Calculated properties

PET-OMat-S (machine-learned potential) gives CdLiAgSiSe4 (I-4) a cell volume V of 407.4 Å³ and a number of atoms in the cell of 16. GGA-PBE gives rock-salt YS (Fm-3m) a cell volume V (8 atoms) of 168.3 Å³. PBE+U gives GaNi2PO6 (Cmcm) a cell volume V (40 atoms) of 497.6 Å³. r2SCAN meta-GGA gives Na2MgHfS4 (P2/m) a cell volume V (Z = 1) of 159.4 Å³ and a volume per atom of 19.93 Å³.